Simulation summary

Cs₄AgSb₂Cl₁₂ (space group R-3m)
functional: r2SCAN+rVV10
imaginary dielectric function ε_2 (interband only) at 3 eV: 0.43
imaginary dielectric function ε_2 (interband only) at 5 eV: 3.7

CaLa6In5 (space group Immm)
functional: r2SCAN meta-GGA
imaginary dielectric function ε_2 (interband only) at 0.5 eV: 53
imaginary dielectric function ε_2 (interband only) at 0.75 eV: 45
imaginary dielectric function ε_2 (interband only) at 1 eV: 39
imaginary dielectric function ε_2 (interband only) at 1.25 eV: 33
imaginary dielectric function ε_2 (interband only) at 1.5 eV: 29
imaginary dielectric function ε_2 (interband only) at 2 eV: 21

Ta4W3 (space group I4/mmm)
functional: r2SCAN meta-GGA
imaginary dielectric function ε_2 (interband only) at 0.5 eV: 36
imaginary dielectric function ε_2 (interband only) at 0.75 eV: 25
imaginary dielectric function ε_2 (interband only) at 1 eV: 23
imaginary dielectric function ε_2 (interband only) at 1.25 eV: 18
imaginary dielectric function ε_2 (interband only) at 1.5 eV: 18
imaginary dielectric function ε_2 (interband only) at 2 eV: 20

Pt2CuGe4 (space group R-3m)
functional: r2SCAN meta-GGA
imaginary dielectric function ε_2 (interband only) at 3 eV: 14
imaginary dielectric function ε_2 (interband only) at 5 eV: 7.1

La₂RuZn₃ (space group R-3m)
functional: r2SCAN meta-GGA
imaginary dielectric function ε_2 (interband only) at 0.5 eV: 85
imaginary dielectric function ε_2 (interband only) at 0.75 eV: 40
imaginary dielectric function ε_2 (interband only) at 1 eV: 39
imaginary dielectric function ε_2 (interband only) at 1.25 eV: 38
imaginary dielectric function ε_2 (interband only) at 1.5 eV: 26
imaginary dielectric function ε_2 (interband only) at 2 eV: 22

Y₂Ir₃PtSi₄ (space group P-4m2)
functional: r2SCAN meta-GGA
imaginary dielectric function ε_2 (interband only) at 3 eV: 8.8
imaginary dielectric function ε_2 (interband only) at 5 eV: 9.2

Y₆Ir₅Ag (space group Immm)
functional: r2SCAN meta-GGA
imaginary dielectric function ε_2 (interband only) at 0.5 eV: 112
imaginary dielectric function ε_2 (interband only) at 0.75 eV: 66
imaginary dielectric function ε_2 (interband only) at 1 eV: 41
imaginary dielectric function ε_2 (interband only) at 1.25 eV: 25
imaginary dielectric function ε_2 (interband only) at 1.5 eV: 16
imaginary dielectric function ε_2 (interband only) at 2 eV: 10

NiP (space group Cmc2₁)
functional: r2SCAN meta-GGA
imaginary dielectric function ε_2 (interband only) at 3 eV: 14
imaginary dielectric function ε_2 (interband only) at 5 eV: 12

Zr₂SnSb₃ (space group P-4m2)
functional: r2SCAN meta-GGA
imaginary dielectric function ε_2 (interband only) at 3 eV: 21
imaginary dielectric function ε_2 (interband only) at 5 eV: 12

MnCr₂MoO₈ (space group Cmmm)
functional: r2SCAN+U
imaginary dielectric function ε_2 (interband only) at 3 eV: 3.0
imaginary dielectric function ε_2 (interband only) at 5 eV: 6.5

TiPt2Cu2 (space group C2/m)
functional: r2SCAN meta-GGA
imaginary dielectric function ε_2 (interband only) at 0.5 eV: 25
imaginary dielectric function ε_2 (interband only) at 0.75 eV: 19
imaginary dielectric function ε_2 (interband only) at 1 eV: 23
imaginary dielectric function ε_2 (interband only) at 1.25 eV: 25
imaginary dielectric function ε_2 (interband only) at 1.5 eV: 30
imaginary dielectric function ε_2 (interband only) at 2 eV: 28

YRhCuAu (space group Pmmm)
functional: r2SCAN meta-GGA
imaginary dielectric function ε_2 (interband only) at 3 eV: 18
imaginary dielectric function ε_2 (interband only) at 5 eV: 5.1